First-principles data

Q: What does r²SCAN+rVV10 give for La3BiO6 [R-3]?
A: The magnetic moment per formula unit is 0.00 μB.

Task: estimate the r²SCAN+rVV10 result for Zr2Si2Te3S4 [#2].
Answer: magnetic moment per formula unit 0.00 μB

Q: What does r2SCAN give for Mn2Cu5Al [#123]?
A: The magnetic moment per formula unit is 7.82 μB.

Task: estimate the r2SCAN result for HfW2O8 [#15].
Answer: magnetic moment per formula unit 0.00 μB

Q: What does r2SCAN give for LaScGe3 [P63/mmc]?
A: The magnetic moment per formula unit is 0.36 μB.

Task: estimate the LDA+U result for Eu2CdBi2 [#36].
Answer: magnetic moment per formula unit 14.02 μB

Task: estimate the r²SCAN+U result for K3VO4 [#62].
Answer: magnetic moment per formula unit 0.00 μB

Task: estimate the r²SCAN+rVV10 result for TiGeNbTe4 [P-1] (remark: the magnetic order is undecided).
Answer: magnetic moment per formula unit 0.4 μB

Q: What does r²SCAN+D4 give for rhombohedral β-CuSCN?
A: The magnetic moment per formula unit is 0.00 μB.

Q: What does HSE06 give for In3VO6 [#206]?
A: The magnetic moment per formula unit is 0.00 μB.

Q: What does r2SCAN give for Cr2GeC [#194] (remark: the magnetic order is undecided)?
A: The magnetic moment per formula unit is 0.61 μB.

Task: estimate the LDA result for Mn2FeGe [#216] (remark: doubtful; other calculations of this phase find no net moment).
Answer: magnetic moment per formula unit 2.06 μB